Simulation summary

## SrBeO2 (space group I-42d)
GGA-PBE results
unit cell volume (Z = 4): 184.6 Å³

## Cu₂PbO₂ (space group C2/c, #15)
r²SCAN results
conventional cell volume (Z = 4): 300.6 Å³

## Se₃Cl₂ (space group P2₁/c, #14)
DFT-LDA results
cell volume V (Z = 4): 470.0 Å³

## InSbTe₄ (space group Cmmm, #65)
r²SCAN results
unit cell volume: 429.7 Å³
number of atoms in the cell: 12

## CsLaRu4Ge4 (space group P4/mmm)
GGA-PBE results
volume of the unit cell: 227.4 Å³
number of formula units Z: 1
volume per atom: 22.74 Å³

## W₄N₃ (space group Cmmm, #65)
r2SCAN-L results
cell volume: 157.2 Å³
number of atoms in the cell: 14
volume per atom: 11.23 Å³

## dithallium oxide (space group R-3m, #166)
r²SCAN results
cell volume V (hexagonal axes): 428.8 Å³
number of atoms in the cell: 18

## Cs2SiF6 (space group Fm-3m)
r²SCAN results
cell volume (36 atoms): 696.8 Å³